1. YNiCu (Pmma): DFT-LDA bulk modulus B_0 108 GPa
2. Y2RuCu (P4/mmm): r2SCAN meta-GGA bulk modulus B_0 90 GPa
3. parascandolaite (potassium magnesium trifluoride): PBE+D3 bulk modulus B_0 70 GPa; vs lab value: bulk modulus = 75 GPa (cubic perovskite, adiabatic)
4. Sr2Ir4GeAs3 (P-4m2): r2SCAN meta-GGA bulk modulus B_0 141 GPa